First-principles data

## K2PdAs2 (space group Cmcm)
HSE06 results
calculated minimum direct energy gap: 1.59 eV

## RhO₂H (space group Pmn2₁, #31)
HSE06 results
calculated minimum direct energy gap: 3.20 eV

## cubic BaCl2 (space group Fm-3m)
PBEsol results
calculated minimum direct energy gap: 5.55 eV

## Sc₂LiNaO₄ (space group Imma, #74)
HSE06 results
calculated minimum direct energy gap: 5.39 eV

## PdCoK₂F₆ (space group P-1, #2)
r2SCAN+U results
calculated minimum direct energy gap: 2.36 eV

## Fe₉Si₃O₁₆ (space group Pm, #6)
r2SCAN+U results
calculated minimum direct energy gap: 0.71 eV

## Zr₃Te₂S₂Cl₄ (space group P2, #3)
HSEsol results
calculated minimum direct energy gap: 0.74 eV
ρ: 3.92 g/cc
energy above the lowest-energy combination of other phases: 44 meV/atom

## TiFe₃O₆ (space group P1, #1)
r2SCAN+U results
calculated minimum direct energy gap: 1.24 eV

## Hf₂CaSrO₆ (space group Pmc2₁, #26)
r2SCAN results
calculated minimum direct energy gap: 4.91 eV

## Ba2ZnWO6 (space group Fm-3m)
HSE06 results
calculated minimum direct energy gap: 4.56 eV

## NH4B9N9(BF3)(B2F7) (space group P1)
HSE06 results
calculated minimum direct energy gap: 5.41 eV

## ZnKAs (space group P6₃/mmc, #194)
r2SCANh results
calculated minimum direct energy gap: 1.30 eV
ρ: 3.79 g/cc